Computed values

HSE06 hybrid DFT predicts that Ga on Zn's site in ZnGaON (space group Pca21) has a transition level above valence band (+1/0) of 2.65 eV and a transition level below conduction band (+1/0) of 0.03 eV. r2SCAN meta-GGA predicts that ScHf3Zn4 (space group Pmmm) has a reflectance (450 nm) of 53 %, a reflectance (550 nm) of 55 %, a reflectance (633 nm) of 55 % and a reflectance (650 nm) of 55 %. r2SCAN meta-GGA predicts that Cr4GaAl (space group Cmmm) has a states at the Fermi level of 0.18 per eV per atom. PET-OMat-S (machine-learned potential) predicts that a substitutional arsenic impurity at the sulfur site (As_S) (site 2 of 3) in NbW3S3Se5 (space group Pm) (substituted fraction x = 1/6) (remark: doubtful: it includes the strain energy of another functional's geometry) has a substitution energy of 1.51 eV. r2SCAN+U+rVV10 gives NaTlFe2I8 (space group C2/m) a formation energy of -0.50 eV/atom. r2SCAN meta-GGA gives the (120) surface of MnFe3N4 (space group Pmc21) a work function of 4.36 eV. HSE06 hybrid DFT predicts that a substitutional fluorine impurity at the nitrogen site (F_N) (next to 2 Hf, 3 Nb and 1 Zr) in HfZrNb2N4 (space group C2/m) (6.25% F-doped) has a density of states within about 0.4 eV of the Fermi level of 0.191 states/eV per atom. r2SCAN meta-GGA gives Mg2Zr2Zn (space group I4/mmm) a shear modulus of 36.6 GPa, a Young's modulus of 92.8 GPa, a Poisson ratio of 0.27, a density of 4.77 g/cm³ and a hydrostatic bulk modulus of 65.7 GPa. revTPSS gives B2 RhAl (space group Pm-3m) a lattice constant a of 2.975 Å. As measured, RhAl (Pm-3m) has a = 2.99 Å (CsCl type). r2SCANh gives Zn2Al2S5 (space group P21) a calculated band gap of 4.38 eV. r2SCAN+rVV10 gives RbNa3S2 (space group C2/m) a nearest neighbours (Na–S) of 2.69 Å and a nearest neighbours (Rb–S) of 3.38 Å. r2SCAN meta-GGA predicts that Li6Mg2GeS6 (space group R-3) has a density of 2.38 g/cm³ and a cohesive energy of 3.64 eV/atom. r2SCAN+rVV10 predicts that amorphous Si38As29Se33 (remark: a learned potential made the glass; this method failed its lab check; its conductivities tend to be low) has a Allen-Feldman thermal conductivity (600 K) of 0.184 W/(m K). DFT (r2SCAN) gives CrSbO4 (space group Cmmm) (start: r²SCAN) a band gap of the r2SCAN run from which G0W0 starts of 1.24 eV. r2SCAN meta-GGA predicts that ScNbC (space group Pmmn) has a width of hyperbolic range of 0.06 eV and a mean interband ε2 from 800 to 2500 nm of 29. r2SCAN meta-GGA gives V3PdAu (space group I4mm) a mean Bader basin volume (V) of 12.0 Å³, a mean Bader basin volume (Pd) of 17.2 Å³ and a mean Bader basin volume (Au) of 19.6 Å³.